Simulation summary

| compound | space group | functional | result |
|---|---|---|---|
| rock-salt strontium monotelluride | Fm-3m, No. 225 | r2SCAN+D3(BJ) | conventional cell volume 296.5 Å³; number of formula units Z 4 |
| cubic rubidium hexafluorogermanate | - | SevenNet-0 (machine-learned potential) | conventional cell volume (36 atoms) 669.8 Å³ |
| Rb2In2SeS3 | Pm | GGA-PBEsol | conventional cell volume 205.4 Å³; number of formula units Z 1 |
| ordered In0.25Ga0.75As | R3m, No. 160 | PET-MAD-S 1.6 (machine-learned potential) | conventional cell volume (hexagonal axes, 24 atoms) 581.4 Å³ |
| antiperovskite Sc3SnC | - | GGA-PBE | conventional cell volume 93.51 Å³; number of formula units Z 1 |
| Tl2Ga2SeTe3 | Fmm2 | GGA-PBEsol | conventional cell volume (32 atoms) 935.5 Å³ |
| Ca2 N4 Rb1 Re1 | Pmn21, No. 31 | r2SCAN meta-GGA | conventional cell volume (Z = 2) 289.0 Å³ |
| La2 Mo1 O8 Sr2 | P-1, No. 2 | r2SCAN meta-GGA | conventional cell volume 188.1 Å³; number of atoms in the cell 13 |